Ga2MgO4 in #14
functional: DFT (r2SCAN)
optical dielectric constant calculated with r2SCAN: 3.11

hexagonal CuScO2(10-10) on rhombohedral CuRhO2(10-11), coincidence cell 2
functional: r2SCAN+rVV10 with HSE06 band edges
valence band discontinuity ΔEv (positive if higher in the film): -0.204 eV
conduction band discontinuity ΔEc (positive if higher in the film): 1.16 eV

ordered Hg0.5Zn0.5Se in #31
functional: r2SCAN + spin-orbit coupling
remark: The undoped crystal's own electrons and holes change the coefficient by 10 μV/K or more up to 10¹⁸ per cm³ at 600 K and up to 10¹⁹ at 900 K, and the second set's often at heavier doping and lower temperature too. Those values, of which some even have their sign reversed, hang on the gap, and on giving electrons and holes the same relaxation time. r2SCAN usually makes a gap too narrow. HSE06 gives these bands a gap of 0.81 eV
thermopower of the undoped material at 300 K assuming DOS-proportional scattering: -525 μV/K
thermopower of the undoped material at 600 K assuming DOS-proportional scattering: -255 μV/K
thermopower of the undoped material at 900 K assuming DOS-proportional scattering: -169 μV/K

Mo0.125Ga0.875P in #216, random alloy
functional: DFT (r2SCAN)
mixing energy: 56.9 meV per atom
alloy interaction parameter: 1.040 eV per shared site
total spin moment per atom: 0.00 Bohr magnetons per atom
crystallographic density Dx: 4.24 g/cm^3
V/V_Vegard − 1: 0.7 %